Calculated properties

compound	space group	functional	unit-cell volume [Å³]	number of formula units Z
tetragonal KCrTe	No. 129	r²SCAN+rVV10	172.7	2